Computed values

crystal & symmetry & functional & remark & result \\
\hline
Zn₂InSb₂ & I4/mmm & WC & - & density of states N(E) averaged over approximately EF ± 0.2 eV 0.328 states/eV per atom \\
Ru₃CoNi₄ & P4/mmm & GGA-PBEsol & doubtful & magnetocrystalline anisotropy energy (positive for an easy axis) 0.017 meV/atom; MAE per unit volume (positive for easy-axis anisotropy) 0.229 MJ/m³ \\
MgCo₄(P₂O₇)₄ & P1 & r²SCAN+U & - & total magnetic moment per atom 0.05 μB/atom \\
58Al₂O₃-28B₂O₃-14P₂O₅ glass (mol%) & - & r²SCAN+rVV10 & a learned potential made the glass & density ρ 2.568 g/cc; tensile modulus 81.255 GPa; average cation coordination number 3.974; average nearest-neighbor bond length 1.664 Å; per-atom formation energy -2.888 eV per atom \\